When BaGaPt in P4/nmm, no. 129 is calculated with MACE-MPA-0 (machine-learned potential), the unit cell volume (Z = 2) is 173.3 Å³.
When NiCuIn in P3m1 is calculated with PET-OMat-S (machine-learned potential), the unit cell volume is 86.59 Å³, the number of formula units Z is 2 and the volume per atom is 14.43 Å³.
When Cd4Cu3 in I4/mmm, no. 139 is calculated with r²SCAN, the unit cell volume (Z = 2) is 232.1 Å³.
When Si5Sn in P2/m, no. 10 is calculated with PET-OMAD-S (machine-learned potential), the unit cell volume is 264.1 Å³ and the number of atoms in the cell is 12.
When CuGdGe2Mn in I-4m2, no. 119 is calculated with r²SCAN, the unit cell volume (10 atoms) is 176.3 Å³.
When GaNbO6Ru in P-1, no. 2 is calculated with r²SCAN, the unit cell volume is 762.5 Å³ and the number of formula units Z is 8.
We ran r²SCAN on Ba3PdSr6 in P-1, no. 2 and found that its unit cell volume is 1089 Å³, its number of atoms in the cell is 20 and its volume per atom is 54.47 Å³.
We ran r²SCAN on rhombohedral perovskite LaMnO3 and found that its unit cell volume (hexagonal axes) is 359.1 Å³ and its number of formula units Z is 6.
When Lu16Pt7Ge8 in Pm is calculated with r²SCAN, the unit cell volume is 678.6 Å³, the number of formula units Z is 1 and the volume per atom is 21.89 Å³.
We ran r²SCAN+rVV10 on I4Nb3Se8 in P2/m, no. 10 and found that its unit cell volume (30 atoms) is 912.3 Å³.
When AgBaO2 in P4/mmm, no. 123 is calculated with r²SCAN+D4, the unit cell volume is 66.31 Å³, the number of formula units Z is 1 and the volume per atom is 16.58 Å³.
When Pb3Sn2GeP6 in P31m is calculated with LDA, the unit cell volume is 336.1 Å³, the number of formula units Z is 1 and the volume per atom is 28.01 Å³.